Simulation summary

crystal; symmetry; case; functional; remark; result; experiment
Tl3(SeO4)F; P-43m; -; HSE06; -; "theoretical smallest valence-to-conduction band separation at the same k-point 4.06 eV; theoretical E_g^SOC 3.37 eV; theoretical E_g^dir (with SOC) 3.90 eV"; -
C11H20Cl3GaN2; P-1; -; HSE06; -; "theoretical smallest valence-to-conduction band separation at the same k-point 5.28 eV; theoretical E_g^SOC 5.22 eV"; -
NaYFe2C4; Amm2; -; r2SCAN; -; atomic volume 12.6 Å3/atom; -
Sr3SnO; P63/mmc; interstitial H; the study of a defect (r2SCAN, against HSE06's band edges); -; defect formation energy at mid-gap under the most favorable growth conditions 0.69 eV; -
W(110) on HfO2(210) (polar orthorhombic hafnia structure); -; -; r2SCAN+rVV10 with HSE06 band edges; -; n-type SBH 2.21 eV; -
VNi4Pd; F-43m; -; r2SCAN; -; atomic volume 11.6 Å3/atom; -
CaIrGa3; I4mm; neutral Ga vacancy (V_Ga) (5-fold site), 25-atom supercell; optB88-vdW; -; average DOS within approximately ±0.4 eV of the Fermi level 0.472 states/eV per atom; -
Zn2TeS; Cm; -; GW (G0W0@r2SCAN); -; theoretical E_gap 2.39 eV; ZnS0.5Te0.5 (alloy): band gap 2.36 eV
Fm-3m SrF2(111) on P41212 SiO2(001); -; -; r2SCAN+rVV10; -; minimum interfacial distance 1.62 Å; -
Fr2RbScF6; Fm-3m; -; r2SCAN; -; "first-neighbor distance r(Sc–F) 2.02 Å; first-neighbor distance r(Rb–F) 2.70 Å; first-neighbor distance r(Fr–F) 3.36 Å"; -
cubic spinel zinc gallium oxide; -; -; r2SCAN+D3; of the electrons alone, at long wavelengths; "n 1.96; Δn 0.000"; refractive index 2.074 (spinel, single crystal, at 300 nm, ellipsometry)
BaIrNiCu; R3m; (11-20) surface, 4.2 Å film; HSE06; -; net magnetic moment μ 0.25 μ_B/atom; -